Computed values

Within PET-OMat-S (machine-learned potential), CaPt₂Ga₂ in I4/mmm, #139 is found to have a cell volume of 196.5 Å³ and a number of atoms in the cell of 10.
Ca₃SbP in Pmma, #51 was studied in r2SCAN+rVV10, where its cell volume (10 atoms) equals 292.8 Å³ and its volume per atom equals 29.28 Å³.
purple plague (AuAl₂) was studied in r2SCAN-L, where its cell volume (Z = 4) equals 218.0 Å³.
Within SOGGA, MgNi₂Ga in P4/mmm, #123 is found to have a cell volume (4 atoms) of 50.78 Å³.
InAl₂P₃ in I4̄m2, #119 was studied in DFT (PBEsol), where its cell volume equals 263.1 Å³, its number of atoms in the cell equals 12 and its volume per atom equals 21.93 Å³.
Cs₂MgPb in Cmcm, #63 was studied in MACE-MPA-0 (machine-learned potential), where its cell volume equals 791.5 Å³ and its number of formula units Z equals 4.
Within DFT (PBEsol), Ti₄Si₃GeTe₄ in I4̄2m, #121 is found to have a cell volume of 445.7 Å³ and a number of formula units Z of 2.
CdZnS₂ in P3m1, #156 was studied in Stillinger-Weber (force field), where its cell volume equals 265.7 Å³ and its number of formula units Z equals 3.
Within MACE-MPA-0 (machine-learned potential), RbAgBrI in R3m, #160 is found to have a cell volume (hexagonal axes, Z = 3) of 429.8 Å³.
Co₅Pt in Amm2, #38 was studied in DFT (r2SCAN), where its cell volume equals 139.4 Å³ and its number of formula units Z equals 2.
MgGeSbAsO₈ in Cm, #8 was studied in vdW-DF-cx, where its cell volume equals 287.9 Å³ and its number of atoms in the cell equals 24.
KAg₃Cl₂F₄ in Cmmm, #65 was studied in DFT (PBEsol), where its cell volume (20 atoms) equals 395.9 Å³.
Within DFT (r2SCAN), HgP₄ in P2₁/c, #14 is found to have a cell volume (10 atoms) of 217.3 Å³.
Within DFT (r2SCAN), Mg₇HfSn₇GeF₄₈ in P1, #1 is found to have a cell volume (64 atoms) of 881.3 Å³ and a volume per atom of 13.77 Å³.
Sc2InGaSe6 in P-3m1 was studied in PET-MAD-S 1.6 (machine-learned potential), where its cell volume equals 260.4 Å³ and its number of formula units Z equals 1.
SrAgIn in P6̄2m, #189 was studied in HSE12s, where its cell volume equals 251.9 Å³, its number of atoms in the cell equals 9 and its volume per atom equals 27.99 Å³.